neodymium tungsten selenide (NdW6Se8) (R-3) | r2SCAN+rVV10 | max. plasma freq. 1.97 eV | plasma frequency ratio (largest/intermediate) 2.09